DFT results

Task: estimate the DFT (r2SCAN) result for orthorhombic YTiAg4 (Cmmm, no. 65).
Answer: average DOS within approximately ±0.2 eV of the Fermi level 0.380 states/eV per atom, electron spin polarization in an energy window around EF 0.55 %, largest local magnetic moment (spin contribution) 1.076 Bohr magnetons, direction-averaged ωp 3.526 eV and direction-averaged resistivity scaling figure of merit (ρ0λ) 21.28 10⁻¹⁶ Ω m²

Task: estimate the DFT (PBEsol) result for PdAlSn (R3m).
Answer: ΔHf -0.31 eV/atom

Task: estimate the rVV10 result for HgO (P3221) (+2.4% uniaxial strain along [0001], other dimensions held).
Answer: min. optical phonon freq. at Γ (imag. as negative) 34.59 cm-1

Q: What does DFT (r2SCAN) give for CdZn3Al8S16 (R3m)?
A: The VB1–VB2 splitting is 0.00 eV.

Task: estimate the DFT (r2SCAN) result for orthorhombic HfZr2 (Cmcm, no. 63).
Answer: DOS at the Fermi level 0.69 per eV per atom

Q: What does DFT (r2SCAN) give for orthorhombic Y3Rh2Sn7 (Cmmm, no. 65)?
A: The interband ε2 averaged over 800–2500 nm is 30.

Q: What does DFT (r2SCAN) give for LiLa3Mg2Ag3As6 (R3)?
A: The ΔHf is -1.00 eV/atom.

Q: What does r²SCAN+D3(BJ) give for trigonal HfMo3S5Te3 (P3m1, no. 156)?
A: The min. optical phonon freq. at Γ (imag. as negative) is 15.82 cm-1.